With r2SCAN+rVV10, we obtain for filled skutterudite Fe4CaSb12 a volume of the unit cell (Z = 2) of 767.0 Å³.
With r2SCAN, we obtain for cubic Ni3CoSi8 in Pm-3m, No. 221 a unit-cell volume (12 atoms) of 153.3 Å³.
With r2SCAN, we obtain for monoclinic ZnK2PH in P2_1/m, No. 11 a volume of the conventional unit cell (Z = 2) of 242.8 Å³ and a volume per atom of 24.28 Å³.
With mBEEF, we obtain for rhombohedral AuMg2N in R3m, No. 160 a conventional cell volume (hexagonal axes, 12 atoms) of 168.9 Å³.
Calculations on rhombohedral NbGaS4 in R-3m, No. 166 with optB88-vdW yield a unit cell volume (hexagonal axes) of 353.9 Å³ and a number of formula units Z of 3.
With SevenNet-l3i5 (machine-learned potential), we obtain for rhombohedral AlInLaScO6 in R3, No. 146 a volume of the unit cell (hexagonal axes) of 363.3 Å³, a number of formula units Z of 3 and a volume per atom of 12.11 Å³.
Calculations on cubic LaBa3 in Pm-3m, No. 221 with BEEF-vdW yield a unit cell volume of 212.4 Å³, a number of formula units Z of 1 and a volume per atom of 53.10 Å³.
With SG4, we obtain for C15 Co2Ti a unit cell volume (Z = 8) of 281.4 Å³.
With r2SCAN+rVV10, we obtain for monoclinic MoTi2Te2S4 in P2_1/m, No. 11 a unit cell volume of 388.4 Å³ and a number of formula units Z of 2.
With BEEF-vdW, we obtain for orthorhombic Sc4Sb3Se in Cmmm, No. 65 a volume of the conventional unit cell (16 atoms) of 393.5 Å³ and a volume per atom of 24.59 Å³.
With PBEsol, we obtain for trigonal TlRuTeO6 in P312, No. 149 a unit cell volume (Z = 1) of 121.9 Å³.
Calculations on orthorhombic SnAu2BaSe4 in Ama2, No. 40 with r2SCAN+rVV10 yield a cell volume V (Z = 4) of 907.2 Å³ and a volume per atom of 28.35 Å³.
With PBEsol, we obtain for cubic HfCl2 in Fm-3m, No. 225 a unit-cell volume (12 atoms) of 229.9 Å³.
Calculations on cubic PdPtSc2 in Fm-3m, No. 225 with LDA yield a unit-cell volume of 268.3 Å³ and a number of formula units Z of 4.
Calculations on Lu2InGaO6 in P-3m1 with PBE yield a conventional cell volume of 138.8 Å³ and a number of formula units Z of 1.
Calculations on tetragonal ZnPtPdSc in I-4m2, No. 119 with r2SCAN yield a cell volume V of 125.0 Å³, a number of formula units Z of 2 and a volume per atom of 15.62 Å³.
Calculations on tetragonal AcSbTe in P4/nmm, No. 129 with r2SCAN+rVV10 yield a unit cell volume of 202.7 Å³, a number of atoms in the cell of 6 and a volume per atom of 33.78 Å³.
Calculations on orthorhombic GeSi2O6 in P2_12_12_1, No. 19 with r2SCAN yield a volume of the conventional unit cell of 518.4 Å³, a number of atoms in the cell of 36 and a volume per atom of 14.40 Å³.
Calculations on YSc2Se3I3 in Pmmn with r2SCAN+rVV10 yield a volume of the unit cell (18 atoms) of 583.4 Å³ and a volume per atom of 32.41 Å³.
Calculations on tetragonal Sn2MgBeAs4 in I-42m, No. 121 with r2SCAN yield a cell volume V of 395.7 Å³ and a number of formula units Z of 2.
With SOGGA11, we obtain for orthorhombic ScY2LaP4 in Imma, No. 74 a volume of the unit cell (Z = 4) of 747.2 Å³.
Calculations on triclinic C13H18N6O in P-1, No. 2 with r2SCAN+rVV10 yield a conventional cell volume (76 atoms) of 647.5 Å³ and a volume per atom of 8.520 Å³.
Calculations on cubic FeSc3O in Pm-3m, No. 221 with PBEsol yield a volume of the conventional unit cell (Z = 1) of 78.29 Å³.
Calculations on tetragonal RhTi3P2 in P-4m2, No. 115 with r2SCAN yield a volume of the unit cell (Z = 1) of 86.10 Å³.